First-principles data

1. luzonite-type In0.25Ga0.75N, (110) surface plane: DD-RSH-CAM, as a correction to r²SCAN (remark: from the mean of two faces 0.6 eV apart) surface electron affinity by DD-RSH-CAM 4.00 eV, surface ionisation energy by DD-RSH-CAM at the most stable face 6.41 eV